Ag4 Pt1 Zn4 [Cm, #8]; PBEsol (remark: doubtful: the cell and its end members may not have kept one structure); energy of mixing ΔE<sub>mix</sub> (reference states: PtZn<sub>8</sub> and PtAg<sub>8</sub>, both in space group I4/mmm) -53.75 meV atom⁻¹